Computed values

Task: estimate the DFT-r2SCAN result for SrCa2WO6 (R3) (at 300 K).
Answer: median heat-carrier MFP 38 nm, median group velocity of heat-carrying phonons 2.9 km s⁻¹ and median τ of heat-carrying phonons 10 ps

Q: What does DFT-r2SCAN give for LiSr₂Fe₂N₃ (C2/c) (evaluated at temperature T = 300 K)?
A: The median heat-carrier MFP is 28 nm, the median group velocity of heat-carrying phonons is 2.9 km s⁻¹ and the median τ of heat-carrying phonons is 9.3 ps.

Task: estimate the DFT-r2SCAN result for GeSi₃O₈ (P3₂21) (evaluated at temperature T = 300 K).
Answer: median heat-carrier MFP 41 nm, median group velocity of heat-carrying phonons 3.5 km s⁻¹ and median τ of heat-carrying phonons 11 ps

Q: What does DFT-r2SCAN give for ScPtBi (F-43m) (at 600 K)?
A: The median heat-carrier MFP is 41 nm, the median group velocity of heat-carrying phonons is 1.9 km s⁻¹ and the median τ of heat-carrying phonons is 24 ps.

Q: What does DFT-r2SCAN give for CaBiRuO6 (P-31c) (at 600 K)?
A: The median heat-carrier MFP is 17 nm, the median group velocity of heat-carrying phonons is 2.5 km s⁻¹ and the median τ of heat-carrying phonons is 6.3 ps.

Q: What does r²SCAN+rVV10 give for MnFeS₂ (P-4m2) (evaluated at temperature T = 300 K)?
A: The median heat-carrier MFP is 51 nm, the median group velocity of heat-carrying phonons is 2.8 km s⁻¹ and the median τ of heat-carrying phonons is 20 ps.

Task: estimate the DFT-r2SCAN result for Rb₂TiTeO₆ (R3) (evaluated at temperature T = 600 K).
Answer: median heat-carrier MFP 10 nm, median group velocity of heat-carrying phonons 2.7 km s⁻¹ and median τ of heat-carrying phonons 3.7 ps

Q: What does DFT-r2SCAN give for AlH3 (Fd-3m) (at 600 K)?
A: The median heat-carrier MFP is 37 nm, the median group velocity of heat-carrying phonons is 4.8 km s⁻¹ and the median τ of heat-carrying phonons is 7.3 ps.

Task: estimate the DFT-r2SCAN result for CuAlGeS₄ (I-4) (evaluated at temperature T = 300 K).
Answer: median heat-carrier MFP 140 nm, median group velocity of heat-carrying phonons 2.9 km s⁻¹ and median τ of heat-carrying phonons 39 ps

Task: estimate the DFT-r2SCAN result for YTiSbO₆ (P-31c) (evaluated at temperature T = 300 K).
Answer: median heat-carrier MFP 39 nm, median group velocity of heat-carrying phonons 3.2 km s⁻¹ and median τ of heat-carrying phonons 11 ps

Task: estimate the DFT-r2SCAN result for olivine-type LiScSiO₄ (evaluated at temperature T = 300 K).
Answer: median heat-carrier MFP 25 nm and median group velocity of heat-carrying phonons 4.2 km s⁻¹

Task: estimate the DFT-r2SCAN result for Cu₃VTeS₃ (R3m) (evaluated at temperature T = 600 K).
Answer: median heat-carrier MFP 50 nm, median group velocity of heat-carrying phonons 2.1 km s⁻¹ and median τ of heat-carrying phonons 22 ps